DFT results

Sc5Bi3N (P63/mcm) | DFT-r2SCAN | total magnetization 0.00 μB per formula unit
Sr2RuZnO6 (I4/m) | DFT-HSE06 | total magnetization 2.0 μB per formula unit
PbO (Pmc21) | r²SCAN+rVV10 | total magnetization 0.00 μB per formula unit
1T'-TaTe2 (C2/m) | DFT-r2SCAN | total magnetization 0.00 μB per formula unit
Mn2FePd (P4/mmm) | DFT-PBE (remark: another spin order may be lower) | total magnetization 7.86 μB per formula unit
SnSiO3 (P2/c) | DFT-r2SCAN | total magnetization 0.00 μB per formula unit
RuIr2Si2 (P-6m2) | DFT-r2SCAN | total magnetization 0.00 μB per formula unit
KBiP2S6 (Pc) | r²SCAN+rVV10 | total magnetization 0.00 μB per formula unit